Calculated properties

At the r²SCAN level, Ga<sub>2</sub>WN<sub>4</sub> [Cc, #9] shows a total spin moment of 0.00 μB/formula unit.

At the DFT-LDA level, Pb<sub>2</sub>TiMnO<sub>6</sub> [P4/mmm, #123] (remark: another spin order may be lower) shows a total spin moment of 3.00 μB/formula unit.